According to DFT-r2SCAN, monoclinic Pt5Sr2B4 (No. 12) has an optical dielectric constant (real part, 633 nm) of 2.7 and an imaginary relative permittivity (2nk) at 633 nm of 15.

According to DFT-r2SCAN, YRhIn5 (P4/mmm) has an optical dielectric constant (real part, 633 nm) of -1.4 and an imaginary relative permittivity (2nk) at 633 nm of 26.

At the DFT-r2SCAN level, TiNiRhPd (Pmmm) shows an optical dielectric constant (real part, 633 nm) of 10 and an imaginary relative permittivity (2nk) at 633 nm of 55.

At the r2SCAN+rVV10 level, monoclinic Y6SiTe5 (No. 12) shows an optical dielectric constant (real part, 633 nm) of 4.5 and an imaginary relative permittivity (2nk) at 633 nm of 4.5.

At the DFT-r2SCAN level, Heusler InAu2Tm (No. 225) shows an optical dielectric constant (real part, 633 nm) of -20 and an imaginary relative permittivity (2nk) at 633 nm of 11.

At the DFT-r2SCAN level, orthorhombic AlGa6In2 (No. 65) shows an optical dielectric constant (real part, 633 nm) of -41 and an imaginary relative permittivity (2nk) at 633 nm of 30.

According to DFT-r2SCAN, tetragonal Ga2Rh5NbY2 (No. 127) has an optical dielectric constant (real part, 633 nm) of 1.8 and an imaginary relative permittivity (2nk) at 633 nm of 19.

According to DFT-r2SCAN, rhombohedral Pt4PdS8 (No. 166) has an optical dielectric constant (real part, 633 nm) of 7.9 and an imaginary relative permittivity (2nk) at 633 nm of 11.

At the DFT-r2SCAN level, Mg2Pt2Zn3 (C2/m) shows an optical dielectric constant (real part, 633 nm) of -1.9 and an imaginary relative permittivity (2nk) at 633 nm of 15.

At the DFT-r2SCAN level, orthorhombic GaInCu6 (No. 25) shows an optical dielectric constant (real part, 633 nm) of -13 and an imaginary relative permittivity (2nk) at 633 nm of 4.0.

At the DFT-r2SCAN level, orthorhombic Mo2V3B6 (No. 65) shows an optical dielectric constant (real part, 633 nm) of -1.6 and an imaginary relative permittivity (2nk) at 633 nm of 19.

At the DFT-r2SCAN level, orthorhombic Zn2Pt2Ba3 (No. 71) shows an optical dielectric constant (real part, 633 nm) of -2.5 and an imaginary relative permittivity (2nk) at 633 nm of 16.

At the DFT-r2SCAN level, tetragonal In7Pd2Y (No. 139) shows an optical dielectric constant (real part, 633 nm) of -12 and an imaginary relative permittivity (2nk) at 633 nm of 26.

At the DFT-r2SCAN level, triclinic Nb2TaTi4 (No. 2) shows an optical dielectric constant (real part, 633 nm) of -4.3 and an imaginary relative permittivity (2nk) at 633 nm of 18.

According to DFT-r2SCAN, Hf4IrCu (P4/mmm) has an optical dielectric constant (real part, 633 nm) of 0.54 and an imaginary relative permittivity (2nk) at 633 nm of 17.

At the DFT-r2SCAN level, trigonal W3V8Ta (No. 156) shows an optical dielectric constant (real part, 633 nm) of 9.4 and an imaginary relative permittivity (2nk) at 633 nm of 37.